Computed values

Within r2SCAN+U, rock-salt CeO is found to have a cell volume (Z = 4) of 129.8 Å³.
Within GFN1-xTB (tight binding), SnSiGe2 [P31m] is found to have a cell volume of 307.6 Å³, a number of atoms in the cell of 12 and a volume per atom of 25.63 Å³.